DFT results

Q: What does DFT-r2SCAN give for monoclinic Zn6RuLa2 (space group #12)?
A: The ħω_p (intraband, unscreened) is 2.98 eV, the smallest principal value of unscreened ħω_p is 2.78 eV, the lowest bulk plasmon energy is 12.72 eV, the plasmonic figure of merit −ε′/ε″ at 633 nm is 0.14, the solar energy absorption of an opaque layer is 41 % and the light transmittance τv of a 10 nm layer is 23 %.

Task: estimate the r2SCAN+rVV10 result for NaTl3Np2S6 (space group C2/m).
Answer: magnitude of ms(Np) with SOC 2.69 μB

Q: What does DFT-r2SCAN give for cubic PtNi4Ti (space group #216)?
A: The volumetric mass density is 11.10 g/cc, the average nearest-neighbor distance ⟨dNN⟩ is 2.458 angstrom, the lattice parameter a is 6.588 angstrom and the ⟨d⟩ from the Ni site to its 6 NNs is 2.329 angstrom.

Task: estimate the DFT-HSE06 result for monoclinic CoI3 (space group #12).
Answer: calculated energy band gap 1.58 eV

Task: estimate the DD-r2SCANH result for monoclinic IBr (space group #14) (under 3 GPa pressure).
Answer: calculated min. direct gap 1.851 eV

Q: What does DFT-HSE06 give for monoclinic Er3LaS6 (space group #11) (remark: 4f levels left out)?
A: The calculated energy band gap is 1.81 eV.

Task: estimate the DFT-r2SCAN result for BaZnSn (space group P63/mmc).
Answer: unsigned quadrupole coupling constant (QCC) of Zn 28.7 MHz, position of the highest-frequency peak in the zinc NQR spectrum 8.62 MHz, principal EFG component Vzz at the Sn site -7.46 ×10²¹ V/m² and asymmetry parameter of the electric field gradient at Sn 0.00

Q: What does DFT-HSE06 give for a (112) slab of tetragonal BiGaPt2Zr2 (space group #122) (outermost layer Zr, subsurface Zr and Pt, from the bulk band edges)?
A: The surface IP is 3.70 eV.

Q: What does DFT-r2SCAN give for PrMgSi2 (space group I41/amd)?
A: The principal EFG component Vzz at the Mg site is 0.38 ×10²¹ V/m², the asymmetry parameter of the electric field gradient at Mg is 0.40, the unsigned quadrupole coupling constant (QCC) of Mg is 1.85 MHz and the position of the highest-frequency peak in the magnesium NQR spectrum is 0.539 MHz.

Task: estimate the DFT-r2SCAN result for monoclinic Mo2NbTa8 (space group #12).
Answer: principal EFG component Vzz at the Nb site 1.11 ×10²¹ V/m², asymmetry parameter of the electric field gradient at Nb 0.14, unsigned quadrupole coupling constant (QCC) of Nb 8.62 MHz, position of the highest-frequency peak in the niobium NQR spectrum 1.43 MHz, principal EFG component Vzz at the Mo site -0.97 ×10²¹ V/m² and asymmetry parameter of the electric field gradient at Mo 0.49

Task: estimate the DFT-r2SCAN result for monoclinic As2Te2O9 (space group #9).
Answer: n(As 4s) per atom summed over filled states 0.5, occupied As 4s band centre relative to the VBM -9.10 eV, n(As 4p) per atom summed over filled states 1.2, occupied As 4p band centre relative to the VBM -5.18 eV, n(Te 5s) per atom summed over filled states 1.5 and occupied Te 5s band centre relative to the VBM -8.24 eV

Q: What does DFT-r2SCAN give for rhombohedral TiS2O8 (space group #146) (remark: signs depend on the cell's orientation)?
A: The piezoelectric polarisation per unit strain, e11 is 0.19 C/m², the piezoelectric polarisation per unit strain, e14 is -0.26 C/m², the piezoelectric polarisation per unit strain, e15 is 0.04 C/m², the piezoelectric polarisation per unit strain, e22 is -0.12 C/m², the piezoelectric polarisation per unit strain, e31 is -0.06 C/m² and the piezoelectric polarisation per unit strain, e33 is 0.16 C/m².

Q: What does vdW-DF3-opt2 give for monoclinic Pt3Pd2Te (space group #12)?
A: The formation energy is -0.06 eV/atom.

Task: estimate the r2SCAN with spin–orbit coupling result for tetragonal SnPd6Mn (space group #123).
Answer: spin magnetisation 0.45 T

Q: What does r2SCAN+rVV10 give for Li(110) [Im-3m] on top of Ni3B(010) [Pnma], coincidence cell 3?
A: The work of interfacial separation is 2.86 J m⁻², the smallest cross-interface atomic separation is 2.30 angstrom and the ΔΦ (Li relative to Ni3B) is -1.18 eV.

Task: estimate the DFT-r2SCAN result for Sc3Os4In (space group Im-3m).
Answer: volume 16.5 Å³ per atom

Task: estimate the r2SCAN+rVV10 result for orthorhombic ordered Hg0.5Zn0.5Se (space group #33).
Answer: band gap pressure coefficient 41.8 meV/GPa, calculated volume deformation potential of the band gap aV -2.51 eV, calculated direct-gap volume deformation potential aV -2.51 eV and B 60.0 GPa

Task: estimate the r2SCAN+rVV10 result for orthorhombic UHgO4 (space group #65).
Answer: formation energy -2.31 eV/atom

Q: What does r2SCAN+rVV10 give for rhombohedral Bi3Cu (space group #166)?
A: The formation energy is 0.18 eV/atom.

Task: estimate the r2SCAN with HSE06 band edges result for La on Sr's site in Sr2ZnWO6 (space group P21/c) (remark: further charges may be stable; The perfect crystal gains by a distortion that a defect or a carrier set off in another calculation, so it is probably unstable at 0 K, and these numbers are for the undistorted form).
Answer: unpaired electron count at charge +1 0.00 and unpaired electron count at charge 0 1

Task: estimate the r2SCAN+U result for monoclinic Mo3AlSr6O14 (space group #5).
Answer: maximum spin moment within an atomic sphere 1.42 μB

Q: What does DFT-r2SCAN give for monoclinic ordered AgGa1.5Al1.5 (space group #12)?
A: The average Bader charge of Ag is -0.62 e, the average Bader charge of Ga is -0.28 e and the average Bader charge of Al is 0.70 e.

Q: What does r2SCAN+rVV10 give for orthorhombic PaRb3Te4 (space group #65)?
A: The me* along c is 2.7 m₀.

Task: estimate the r2SCAN+U result for a (01-12) slab of rhombohedral Ni3Mg5O8 (space group #166) (outermost layer Mg2Ni2O4, subsurface Mg3NiO4, from the bulk band edges).
Answer: surface electron affinity χ 1.17 eV